formula  symmetry  method  result
Mg3MnTe4  Pmn21  r2SCAN+rVV10  spontaneous polarization 44.4 μC/cm2; upper bound on the polarization switching barrier 86.0 meV atom⁻¹; polar double-well depth (upper bound) 86.0 meV atom⁻¹; upper bound on the ideal switching field 26.6 MV/cm; excess energy of the non-polar reference phase over the polar crystal 86.0 meV atom⁻¹
Ca2MnWN4  Pmn21  r²SCAN  spontaneous polarization 93.5 μC/cm2; upper bound on the polarization switching barrier 148 meV atom⁻¹; polar double-well depth (upper bound) 148 meV atom⁻¹; upper bound on the ideal switching field 34.0 MV/cm; excess energy of the non-polar reference phase over the polar crystal 148 meV atom⁻¹
BaZnO2  Pna21  r²SCAN  spontaneous polarization 4.4 μC/cm2; upper bound on the polarization switching barrier 20.9 meV atom⁻¹; polar double-well depth (upper bound) 20.9 meV atom⁻¹; excess energy of the non-polar reference phase over the polar crystal 20.9 meV atom⁻¹
rhombohedral ScIn3S6  R3, no. 146  r²SCAN  spontaneous polarization 69.3 μC/cm2; upper bound on the polarization switching barrier 191 meV atom⁻¹; polar double-well depth (upper bound) 191 meV atom⁻¹; upper bound on the ideal switching field 31.8 MV/cm; excess energy of the non-polar reference phase over the polar crystal 191 meV atom⁻¹
monoclinic LaP3O9  Cc, no. 9  r²SCAN  spontaneous polarization 1.7 μC/cm2; upper bound on the polarization switching barrier 5.6 meV atom⁻¹; polar double-well depth (upper bound) 4.5 meV atom⁻¹; upper bound on the ideal switching field 80.9 MV/cm; excess energy of the non-polar reference phase over the polar crystal 4.5 meV atom⁻¹
monoclinic CaB2N2H10  C2, no. 5  r2SCAN+rVV10  spontaneous polarization 2.4 μC/cm2; upper bound on the polarization switching barrier 7.5 meV atom⁻¹; polar double-well depth (upper bound) 7.5 meV atom⁻¹; upper bound on the ideal switching field 106 MV/cm; excess energy of the non-polar reference phase over the polar crystal 7.5 meV atom⁻¹
monoclinic Tl2In4GeSe8  P21, no. 4  r2SCAN, at 0 K, by one route  spontaneous polarization 2.9 μC/cm2
SrTa2V2O11  Cm  r²SCAN  spontaneous polarization 5.4 μC/cm2; upper bound on the polarization switching barrier 6.1 meV atom⁻¹; polar double-well depth (upper bound) 6.1 meV atom⁻¹; upper bound on the ideal switching field 18.8 MV/cm; excess energy of the non-polar reference phase over the polar crystal 6.1 meV atom⁻¹